Computed values

1. CoSSb (P2_13): a thermal average over PBEsol's bands (fitted to HSE06's, with spin-orbit coupling) conduction-band conductivity mass m*σ based on HSE06 band energies 1.516 m₀, valence-band conductivity effective mass based on HSE06 bands 0.421 m₀